DFT results

the (211) antiperovskite La3PbC surface was studied in r2SCAN+rVV10, where its surface energy per unit area equals 1.1 J m⁻².
Within r2SCAN, OsPS (space group P2_1/c, no. 14) is found to have a Fröhlich polaron constant α of conduction electrons of 0.334, an electron polaron binding energy E_p of 16 meV, a polaron mass for electrons of 1.1 m_0 and an average longitudinal optical (LO) phonon energy of 48 meV.
Within r2SCAN, Zr5Co (space group Cm, no. 8) is found to have a net magnetic moment μ of 0.0 μB per atom.
Within PBEsol, Ta6Pd7 (space group R-3m) (remark: without LO-TO splitting) is found to have a top zone-centre optical mode of 338 cm-1.
V2C/α-Ga2O3 (0001) was studied in r2SCAN with HSE06 band edges (remark: this method failed its lab check), where its electron Schottky barrier equals 0.17 eV and its hole Schottky barrier equals 4.45 eV.
MoCu2Ru2Ni3 (space group Pmm2, no. 25) was studied in r2SCAN, where its calculated E_g equals 0.0 eV.
Sb4S4I3Cl (space group Cm) (on the lattice of Sb4Se4I3Cl) was studied in rVV10 (remark: without LO-TO splitting), where its top zone-centre optical mode equals 236 cm-1.
Within HSE06+SOC, mobile holes (h⁺) in CaZnGe (space group P-6m2, no. 187) is found to have a thermopower at 300 K for a doping level of 1e+18 cm⁻³ of -13 μV/K, a thermopower at 300 K for a doping level of 1e+19 cm⁻³ of -13 μV/K, a thermopower at 300 K for a doping level of 1e+20 cm⁻³ of -12 μV/K and a thermopower at 300 K for a doping level of 1e+21 cm⁻³ of 14 μV/K.
Within r2SCAN+SOC, Y3FeCo8 (space group R-3m, no. 166) is found to have a magnetic anisotropy energy density of 1.78 MJ/m³, a MCA energy of 0.22 meV per magnetic atom, a μ₀H_a of 5.2 T, a hardness parameter κ of 1.74, a theoretical maximum energy product of 148 kJ/m³ and a μ₀M_spin of 0.86 T.
Within PBEsol+DMFT at 600 K, paramagnetic, Hf5MoN6 (space group C2/m) is found to have a ratio of the DMFT effective mass to the band mass of 1.03, an electronic specific heat coefficient γ per formula unit from dynamical mean-field theory of 12.6 mJ/(mol K²), an instantaneous on-site magnetic moment m_inst (DMFT) of 1.58 μB, a long-lived local magnetic moment (DMFT) of 0.10 μB and an E_g (DMFT, paramagnetic) of 0.0 eV.
Within r2SCAN, YbPd2As2 (space group I4/mmm, no. 139) is found to have a colour parameter L* of 75, an a* of 1, a CIE b* of 5 and a C* (CIELAB color) of 5.
Within r2SCAN+rVV10 shifted to the HSE06 gap, C42H30N2O2 (space group P-1) is found to have a static index of refraction (electronic only) of 1.91, a high-frequency dielectric constant of 3.66, an optical constant n at 589 nm of 2.04, a double refraction at long wavelengths of 0.375, a birefringence (λ = 589 nm) of 0.510 and a V_d of 5.0.
Within r2SCAN+rVV10, Y2Au2Bi (space group P4/mbm) (remark: metallic, and in good metals electrons carry most of the heat) is found to have a bulk-to-shear modulus ratio of 3.25, a longitudinal sound velocity of 3.41 km/s, a transverse sound velocity of 1.59 km/s, a mean sound velocity v_m of 1.79 km/s, a Debye temperature θ_D of 185 K and a κ_min of 0.44 W m⁻¹ K⁻¹.
the (10-10) SrHgSn surface (space group P6_3mc, no. 186) (a half-occupied layer of Sr termination above HgSn) was studied in r2SCAN, where its direction-averaged surface stress (tensile positive) equals 0.3 N/m.
Within HSE06, the (001) Sb2S6O21 surface (space group P-1, no. 2) (O termination above O and S, from the bulk band edges) is found to have a surface ionization potential of 9.9 eV.
Hf8Bi (space group I4/mmm) was studied in r2SCAN, where its small-sphere absorption in water over the 400–700 nm range equals 14 μm²/μm³ and its small-sphere absorption in water over the 700–1350 nm range equals 4.4 μm²/μm³.